DFT results

[HISS] Au-Al compound Au3Al [Immm, no. 71]: cell volume (Z = 2) = 133.6 Å³
[r²SCAN] niobium phosphide Nb3P7 [Cm, no. 8]: cell volume (20 atoms) = 321.4 Å³
[MACE-MPA-0 (machine-learned potential)] hafnium zirconium selenide HfZr3Se8 [Cmmm, no. 65]: cell volume = 558.7 Å³, number of formula units Z = 2
[r²SCAN] Ti6C5Se [C2/m]: cell volume = 272.3 Å³, number of atoms in the cell = 24, volume per atom = 11.34 Å³
[OFR2] Ag-Cu compound AgCu7 [Fm-3m, no. 225]: cell volume = 386.6 Å³, number of formula units Z = 4
[PET-MAD-S 1.6 (machine-learned potential)] WPdSi [Fmm2]: cell volume = 170.8 Å³, number of formula units Z = 4
[GGA-PBEsol] cadmium zinc sulfide CdZn3S4 [R3m, no. 160]: cell volume (hexagonal axes) = 492.2 Å³, number of formula units Z = 3, volume per atom = 20.51 Å³
[PET-OMAD-S+D3(BJ) (machine-learned potential)] Hf3TeS5 [P31m, no. 157]: cell volume (Z = 1) = 195.8 Å³
[HSE] B2Al3P3Sb2 [R3m]: cell volume (hexagonal axes) = 592.6 Å³, number of formula units Z = 3, volume per atom = 19.75 Å³
[GGA-PBEsol] Sr2MnVO6 [P4/mmm]: cell volume = 110.2 Å³, number of atoms in the cell = 10
[r2SCAN+rVV10] strontium tungsten telluride Sr3WTe5 [P-1, no. 2]: cell volume = 1206 Å³, number of formula units Z = 4
[DFT-LDA] indium bismuth sulfide InBiS [P21/m, no. 11]: cell volume = 164.8 Å³, number of atoms in the cell = 6
[HSE12s] Sc-Zr-In compound Sc2ZrIn [P4/mmm, no. 123]: cell volume = 93.36 Å³, number of formula units Z = 1
[r²SCAN] yttrium nickel germanide YNiGe2 [Immm, no. 71]: cell volume = 560.0 Å³, number of formula units Z = 8
[MACE-MPA-0 (machine-learned potential)] Zr-Ta compound ZrTa7 [P4/mmm, no. 123]: cell volume = 150.1 Å³, number of formula units Z = 1, volume per atom = 18.77 Å³
[LDA+U] AlNbO4 [F-43m]: cell volume (Z = 4) = 558.6 Å³